Computed values

[r²SCAN] TiPtAl in P63/mmc, +1.2% uniaxial strain along [11-20]: density of states within about 0.2 eV of the Fermi level = 0.615 states/eV per atom, energy relative to the unstrained cell = 1.589 meV/atom, uniaxial stress, positive in tension = 2.683 GPa
[r²SCAN] Mg15In4Al in P4/mmm: bulk modulus = 46 GPa
[r2SCAN+rVV10 shifted to the HSE06 gap] HgTe in Pnma: theoretical onset above band gap = 0.21 eV, onset of direct absorption at 10 per μm = 1.66 eV, direct absorption at 589 nm = 22 per μm, efficiency of an ideal solar cell 0.5 μm thick by direct absorption = 21.5 %
[r2SCAN+rVV10] CuSe2 (101)/tetragonal BaTiO3 (100): shortest distance across = 2.73 Å, interface dipole = -0.21 eV